Computed values

formula  space group  system  experiment  functional  result
Bi2Ni2HfMg  No. 122  -  -  HSE06+SOC  Seebeck coefficient along a at zero doping and T = 300 K -31 uV/K; Seebeck coefficient along a at zero doping and T = 600 K -1 uV/K; Seebeck coefficient along a at zero doping and T = 900 K -3 uV/K; intrinsic S_cc(300 K) 319 uV/K; intrinsic S_cc(600 K) 115 uV/K; intrinsic S_cc(900 K) 73 uV/K
Ga3Al2P5  Imm2  -  -  r²SCAN  lowest zone-centre optic mode frequency (negative when imaginary) 89.48 cm-1; isotropic average of the lattice thermal conductivity tensor at room temperature 42.43 W/m-K; isotropic average of the lattice thermal conductivity tensor at room temperature in the absence of isotopic disorder 43.55 W/m-K
C6H4BClF3PO2  C2/c  -  -  HSE06+D3  computed minimum direct energy gap 4.320 eV
Au2BaSiSe4  No. 23  -  -  r2SCAN+rVV10  volume 27.0 A^3/atom
B2 OsTi  -  -  -  PBEsol+SOC  TCR at room temperature 0.40 % per K; resistivity ρ at T = 77 K 0.43 uOhm cm; electrical resistivity ρ at room temperature of a 8 nm wire oriented along the most favourable of the three axes 31 uOhm cm; current-weighted electron mean free path at room temperature 50 nm; Drude lifetime τ_D at room temperature 56 fs; electronic thermal conductivity κ_e at room temperature estimated using the Wiedemann-Franz law 160 W/m-K
K2Cr4O13 (potassium tetrachromate)  No. 7  -  -  r²SCAN  K_0 16 GPa
KNdS2O8  No. 14  -  KNdS2O8 (triclinic, P-1): density 3.7 g/cm³ (pycnometry)  r²SCAN  G 27.1 GPa; modulus of elasticity 67.5 GPa; transverse contraction ratio 0.24; mass density 3.79 g cm⁻³; bulk modulus −V(∂P/∂V) 42.0 GPa; universal anisotropy index A^U 0.58
TaFeCaSrO6  No. 4  -  -  r²SCAN  formation energy -2.93 eV per atom
Au3Ta2  No. 139  uniaxial [100] strain of +2%, laterally clamped  -  GGA-PBEsol  density of states N(E) averaged over approximately E_F ± 0.2 eV 0.611 states/eV per atom; uniaxial stress σ (positive in tension) 5.797 GPa
Rb2Tl2PtO6  C2/m  -  -  r2SCAN shifted to the HSE06 gap  computed onset–gap separation (E_onset − E_gap) 0.59 eV; threshold energy for direct absorption of 10 per micrometer 3.33 eV; direct absorption coefficient at 589 nm 0.00 per μm; ideal solar cell efficiency for a 0.5 μm thick absorber with direct absorption only 4.7 %
Pd8SbAs2  No. 12  -  -  r²SCAN  K_0 148 GPa
Pd3Au  I4/mmm  -  -  r2SCAN+SOC  Au orbital magnetic moment (spin quantization axis along c) 0.018 μ_B; orbital magnetic moment of gold with spins along the a axis 0.021 μ_B
GdTlTe2  No. 166  -  -  HSE  computed energy gap 0.99 eV
RuMoP2  No. 194  -  -  r²SCAN  optical absorption per unit volume of a small spherical particle in water between 400 and 700 nm 12 μm²/μm³; optical absorption per unit volume of a small spherical particle in water between 700 and 1350 nm 5.1 μm²/μm³
AlCs3O3(100) surface  No. 14  outermost layer Cs, subsurface O, from the bulk band edges  -  HSE  CBM depth below vacuum -0.54 eV
MoRaO4  No. 88  -  -  r²SCAN  radium electric field gradient (V_zz) -14.3 ×10²¹ V/m²; η_Q(Ra) 0.00; molybdenum electric field gradient (V_zz) 3.24 ×10²¹ V/m²; η_Q(Mo) 0.00; Mo NQCC (absolute value) 1.73 MHz; highest nuclear quadrupole resonance frequency of molybdenum 0.518 MHz
Cu2NiSr  No. 166  -  -  GGA-PBEsol  C13 20.62 GPa; C33 107.9 GPa; C44 13.86 GPa; Poisson's ratio ν_H in the Hill approximation 0.303; v_L (polycrystal) 4.277 km/s; v_t (polycrystal) 2.272 km/s
InHf2N  No. 166  -  -  r²SCAN  nitrogen 2p occupation number per atom 4.0; occupied N 2p band centre relative to E_F -6.02 eV
V3Sn  Cmcm  (110) surface, ending in Sn over V  -  r²SCAN  WF 4.76 eV
Ba5Al  C2/m  -  -  r²SCAN  G 7.0 GPa; modulus of elasticity 17.1 GPa; transverse contraction ratio 0.22; mass density 3.53 g cm⁻³; bulk modulus −V(∂P/∂V) 10.0 GPa; universal anisotropy index A^U 0.63
Ga7PdLa2  No. 99  -  -  r²SCAN  mean net atomic charge of La from Bader analysis 1.50 e; mean net atomic charge of Pd from Bader analysis -1.10 e; mean net atomic charge of Ga from Bader analysis -0.27 e
Sn5S2Se2Te  No. 160  (10-10)-plane biaxial strain: +1.2%  -  GGA-PBEsol  lowest zone-centre optic mode frequency (negative when imaginary) -27.92 cm-1
LuYLi6P4  No. 12  -  -  PET-OMAD-S (machine-learned potential)  lowest zone-centre optic mode frequency (negative when imaginary) 94.33 cm-1
Nb4TaC5  I4/m  on the lattice of Hf4TaC5  -  DFT-LDA  density of states N(E) averaged over approximately E_F ± 0.2 eV 0.401 states/eV per atom